DFT results

## CaMo2O4 (#59)
r²SCAN+U results
rms displacement at 298 K (O, a): 0.081 Å
rms displacement at 298 K (O, b): 0.078 Å
rms displacement at 298 K (O, c): 0.077 Å

## SnNb2O6 (#15)
r²SCAN results
rms displacement at 298 K (Sn, a): 0.100 Å
rms displacement at 298 K (Sn, b): 0.078 Å
rms displacement at 298 K (Sn, c): 0.113 Å
rms displacement at 298 K (Nb, a): 0.064 Å
rms displacement at 298 K (Nb, b): 0.063 Å
rms displacement at 298 K (Nb, c): 0.063 Å

## enargite-type Cu3PS4
r²SCAN results
rms displacement at 298 K (S, a): 0.089 Å
rms displacement at 298 K (S, b): 0.089 Å
rms displacement at 298 K (S, c): 0.084 Å

## Zr3Cu4Si6 (#139)
r²SCAN results
rms displacement at 298 K (Zr, c): 0.061 Å
rms displacement at 298 K (Zr, perpendicular to c): 0.059 Å
rms displacement at 298 K (Cu, c): 0.078 Å
rms displacement at 298 K (Cu, perpendicular to c): 0.073 Å
rms displacement at 298 K (Si, c): 0.075 Å
rms displacement at 298 K (Si, perpendicular to c): 0.070 Å